Calculated properties

At the SevenNet-l3i5 (machine-learned potential) level, Ta$_{2}$WVP$_{4}$ [No. 156] shows a cell volume of 120.9 Å³ and a number of atoms in the cell of 8.